Computed values

At the GGA-PBE level, rock-salt AgCl in Fm-3m shows a high-frequency dielectric constant of 4.98. When it is measured, the electronic permittivity is 3.92 (298 K).

According to r²SCAN + spin-orbit coupling, negative charge carriers (e⁻) in orthorhombic ZnSrO2 in Pna21, #33 has a 900 K Seebeck coefficient when doped to 1e+18 carriers per cubic centimeter of -506 uV/K, a 900 K Seebeck coefficient when doped to 1e+19 carriers per cubic centimeter of -310 uV/K and a 900 K Seebeck coefficient when doped to 1e+20 carriers per cubic centimeter of -134 uV/K.

At the r²SCAN+rVV10 level, trigonal W2Rb3CsS8 in P-3m1, #164 shows an electron mass m* in the basal (ab) plane of 1.6 m_e and a c-axis electron effective mass of 3.0 m_e.

At the PET-OMat-S (machine-learned potential) level, monoclinic NiCo2VTa2 in C2/m, #12 shows a polycrystalline shear modulus in the Voigt-Reuss-Hill approximation of 99.36 GPa, an E_Hill of 258.1 GPa, a Poisson's ratio ν_H in the Hill approximation of 0.299, a speed of sound (longitudinal, polycrystalline) of 5.313 km s⁻¹, a polycrystalline shear wave velocity of 2.845 km s⁻¹ and a Debye temperature (elastic) of 399.4 K.

At the r²SCAN level, orthorhombic Pu2CdCuO8 in Cmmm, #65 shows a VB effective density of states at 300 K of 5.6e+20 cm⁻³, a splitting between the top valence band and the next same-spin band of 0.16 eV and an energy offset to the valence-band maximum of the other spin channel of 0.49 eV.

At the vdW-DF-cx level, orthorhombic Zn3Hg2PbSe6 in Pmm2, #25 shows a hole conductivity effective mass (directional harmonic mean) of 0.941 m_e.

According to HSE06+BSE, moganite (SiO2) in C2/c (+3% uniaxial strain along [100]) has a binding energy of the lowest Q = 0 exciton of 1.160 eV and a 589 nm refractive index with excitonic contributions included of 1.591. Experiment gives unstrained SiO2 (amorphous, fused silica glass) a refractive index of 1.458 (at 589 nm). Experiment gives unstrained SiO2 (α-quartz, P3121) an exciton binding energy of 0.6 eV (single crystal, approximate, absorption edge minus first exciton peak).

According to r²SCAN, hexagonal InNiTb in P-62m, #189 has a free-carrier plasma energy without interband screening of 3.67 eV, a minimum unscreened plasma energy over polarizations of 2.99 eV, a first (lowest) plasmon energy of 13.86 eV, a solar absorptance α_s (opaque) of 44 %, a T_lum (film thickness 10 nm) of 22 % and a spectral width of the hyperbolic regime of 0.00 eV.

According to r²SCAN+rVV10, orthorhombic SrCaC2O6 in Pmc21, #26 has a bulk elastic modulus of 75 GPa.

According to r²SCAN, rhombohedral Al8TiZr3 in R3m, #160 has a density of states at the Fermi level of 0.21 per eV per atom.

According to PET-OMat-S (machine-learned potential), rhombohedral RuLa2Te in R-3m, #166 has an elastic stiffness coefficient c44 of 31.66 GPa, a Poisson's ratio ν_H in the Hill approximation of 0.319, a speed of sound (longitudinal, polycrystalline) of 3.611 km s⁻¹, a polycrystalline shear wave velocity of 1.861 km s⁻¹ and a Debye temperature (elastic) of 199.3 K.

According to GGA-PBEsol, cubic InIrFeHf in F-43m, #216 (+1.2% biaxial strain in the (110) plane) has a lowest zone-centre optic mode frequency (negative when imaginary) of 152.9 cm-1.

At the r²SCAN level, an orthorhombic OsYB2(100) slab in Pnma, #62 shows a vacuum work function of 2.76 eV.

At the PBEsol+DMFT level, cubic Al4NbZr in F-43m, #216 shows a maximum long-time d-shell magnetic moment in the paramagnetic phase of 0.079 Bohr magnetons, a highest instantaneous on-site magnetic moment of the d electrons of 1.746 Bohr magnetons and a quasiparticle mass renormalization of 1.044.

According to HSE, O on P's site in black P in Cmce has a (0/−) level relative to the valence band maximum of 0.08 eV.

At the r²SCAN level, monoclinic Sn2Cu3Ca in C2/m, #12 shows a real relative permittivity (n² − k²) at 633 nm of -2.6 and an imaginary relative permittivity (2nk) at 633 nm of 13.

At the r²SCAN + spin-orbit coupling level, negative charge carriers (e⁻) in monoclinic In2ZnCu2S5 in Cm, #8 (remark: The undoped crystal's own electrons and holes change the coefficient by 10 μV/K or more up to 10¹⁸ per cm³ at 600 K and up to 10¹⁹ at 900 K, and the second set's often at heavier doping and lower temperature too. Those values hang on the gap, and on giving electrons and holes the same relaxation time. r2SCAN usually makes a gap too narrow. HSE06 gives these bands a gap of 1.17 eV) shows a (PF/τ)_max (300 K) of 1.3 ×10¹⁰ W/(m K² s), a (PF/τ)_max (600 K) of 3.5 ×10¹⁰ W/(m K² s) and a (PF/τ)_max (900 K) of 6.4 ×10¹⁰ W/(m K² s).

According to r²SCAN, tetragonal Pd2BaF6 in I4/mmm, #139 has a principal EFG component V_zz at the Ba site of 4.31 ×10²¹ V/m², a (V_xx − V_yy)/V_zz at the Ba site of 0.11, an absolute value of the nuclear quadrupole coupling constant of barium of 24.6 MHz and a highest NQR transition frequency for Ba of 12.3 MHz.

According to r²SCAN, KGeON in Pca21 has a conduction-band density-of-states effective mass of 0.37 m_e, an effective conduction band density of states (300 K) of 5.7e+18 cm⁻³, an energy offset of the second conduction band from the first of 2.04 eV, a hole effective mass m_h* of 3.9 m_e, a m_h* (DOS) of 4.2 m_e and a VB effective density of states at 300 K of 2.2e+20 cm⁻³.

According to r²SCAN+rVV10, monoclinic La4As2PTe in P2/m, #10 has a principal EFG component V_zz at the P site of 0.34 ×10²¹ V/m², a (V_xx − V_yy)/V_zz at the P site of 0.47, a principal EFG component V_zz at the Te site of -1.71 ×10²¹ V/m² and a (V_xx − V_yy)/V_zz at the Te site of 0.26.

At the rev-vdW-DF2 level, Cs6OSe2 in P-3m1 (at 0.5 GPa) shows a cell volume per atom of 36.4 Å3/atom.

According to r²SCAN, ZrPd6Ga in P4/mmm has a modulus of rigidity of 68.5 GPa, a Young's modulus (Y) of 182 GPa, a Poisson ratio (ν) of 0.33, a density of 10.8 g/cc, a bulk modulus (K) of 179 GPa and a universal elastic anisotropy index of 0.62.

At the r²SCAN level, a cubic PdSc(111) slab in Pm-3m, #221 shows a vacuum work function of 3.42 eV.

At the r²SCAN level, WPd12Zn3 in P4/mmm shows a reflectivity (450 nm) of 59 %, a reflectivity (550 nm) of 59 %, a reflectivity (633 nm) of 68 % and a reflectivity (650 nm) of 69 %.